First-principles data

Calculations on Co2Pd in #189 with r2SCAN meta-GGA yield a unit cell volume of 74.10 Å³ and a number of atoms in the cell of 6. With DFT (PBEsol), we obtain for HfNiGe2Si2 in #22 a unit-cell volume of 363.8 Å³ and a number of atoms in the cell of 24. With HSE06 hybrid DFT, we obtain for MgHg2ZnTe4 in #160 a unit cell volume (hexagonal axes) of 800.7 Å³, a number of formula units Z of 3 and a volume per atom of 33.36 Å³. With MACE-MPA-0 (machine-learned potential), we obtain for ZrGaSe in #129 a cell volume of 118.1 Å³, a number of formula units Z of 2 and a volume per atom of 19.68 Å³. Calculations on hcp Cd in #194 with r2SCAN+rVV10 yield a unit-cell volume (2 atoms) of 42.82 Å³. Calculations on Cu3Zn2V2O10 in #164 with r2SCAN meta-GGA yield a conventional cell volume of 296.0 Å³ and a number of formula units Z of 1. With r2SCAN meta-GGA, we obtain for ordered Hf0.5Ti0.5C in #123 a unit cell volume of 45.60 Å³ and a number of atoms in the cell of 4. Calculations on Cu6ZnO8 in #225 with r2SCAN meta-GGA yield a unit-cell volume of 734.8 Å³ and a number of atoms in the cell of 60. With r2SCAN meta-GGA, we obtain for VMo3N in P4/nmm a unit cell volume of 131.7 Å³, a number of atoms in the cell of 10 and a volume per atom of 13.17 Å³. Calculations on LiNbOsGe in #216 with MACE-MPA-0+D3(BJ) (machine-learned potential) yield a volume of the conventional unit cell of 224.1 Å³ and a number of atoms in the cell of 16. Calculations on NaLa2RbTe4 in P2/m with MACE-MPA-0 (machine-learned potential) yield a cell volume of 315.6 Å³ and a number of formula units Z of 1. Calculations on HgZnTe2 in #160 with Stillinger-Weber (force field) yield a unit cell volume (hexagonal axes) of 370.5 Å³ and a number of formula units Z of 3.